TaTiCa2O6 (P4/mmm) / PBEsol / unit cell volume (Z = 1): 121.1 Å³
HgS (R3m) / LDA / unit cell volume (hexagonal axes): 894.9 Å³ / number of formula units Z: 18
BiIrZr (F-43m) / r2SCAN+rVV10 / unit-cell volume (12 atoms): 264.8 Å³
Zn2TeS (P-4m2) / PBE / unit cell volume (4 atoms): 98.89 Å³